Calculated properties

Task: estimate the HSEsol result for CaZnIn(OH)S3 (space group P-3m1, #164).
Answer: unit-cell volume 293.3 Å³ and number of atoms in the cell 16

Task: estimate the DFT (PBEsol) result for CoIrNi4Cu2 (space group I4/mmm, #139).
Answer: unit-cell volume 178.0 Å³, number of atoms in the cell 16 and volume per atom 11.13 Å³

Task: estimate the DFT (PBEsol) result for ZrNbF6 (space group Fm-3m, #225).
Answer: unit-cell volume (Z = 4) 559.4 Å³

Task: estimate the DFT (PBEsol) result for TaNi2Ru (space group P4/mmm, #123).
Answer: unit-cell volume (4 atoms) 50.88 Å³

Task: estimate the SOGGA result for In3AlP2Sb2 (space group Pmm2, #25).
Answer: unit-cell volume 224.1 Å³ and number of formula units Z 1

Task: estimate the DFT (PBEsol) result for Al2InB3N6 (space group P31m, #157).
Answer: unit-cell volume (Z = 1) 106.6 Å³

Q: What does DFT (r2SCAN) give for Pb9Cd3Se4S2Te6 (space group C2/m, #12)?
A: The unit-cell volume (Z = 2) is 1436 Å³.

Task: estimate the DFT (LDA) result for AlGaO3 (space group R32, #155).
Answer: unit-cell volume (hexagonal axes, Z = 6) 267.6 Å³

Task: estimate the DFT (r2SCAN) result for NaLiSn4Cl10 (space group I422, #97).
Answer: unit-cell volume 842.4 Å³ and number of atoms in the cell 32

Q: What does r2SCAN+rVV10 give for In4Te2S (space group P2/m)?
A: The unit-cell volume is 840.3 Å³ and the number of formula units Z is 4.

Task: estimate the DFT (r2SCAN) result for HgZn4SSe4 (space group I-4m2, #119).
Answer: unit-cell volume 465.6 Å³, number of atoms in the cell 20 and volume per atom 23.28 Å³

Q: What does PET-OMat-S (machine-learned potential) give for ReSTe (space group F-43m, #216)?
A: The unit-cell volume is 1045 Å³ and the number of formula units Z is 16.

Task: estimate the r2SCAN+U result for Cr6Sb8O25 (space group P-1, #2).
Answer: unit-cell volume (Z = 1) 478.9 Å³

Q: What does DFT (r2SCAN) give for Cr4Zn2CP (space group P-3m1, #164) (remark: doubtful: it relaxed to a cell whose proportions differ from the given one's by over 8%)?
A: The unit-cell volume is 103.7 Å³ and the number of formula units Z is 1.

Task: estimate the hybrid DFT (HSE06) result for LaSiO2N (space group P4/mmm).
Answer: unit-cell volume 51.25 Å³ and number of atoms in the cell 5

Q: What does DFT (r2SCAN) give for vanadium monoxide (space group C2/m, #12)?
A: The unit-cell volume (Z = 10) is 205.6 Å³.